With r2SCAN+U, we obtain for Na3Mn2O5 [C2/m] a cell volume V (Z = 4) of 419.2 Å³.
With PBE, we obtain for TmCr2Fe10 intermetallic [Immm, orthorhombic] a cell volume V (Z = 2) of 324.7 Å³.